Calculated properties

[PBEsol] monoclinic ordered In₀.₅Ga₀.₅S₀.₅Te₀.₅ (space group Pm, no. 6), biaxial ε_∥ = +2%, (001) plane: maximum first-shell bond length around sulfur = 2.573 angstrom, ε_⊥ (normal to the (001) plane) = -0.900 %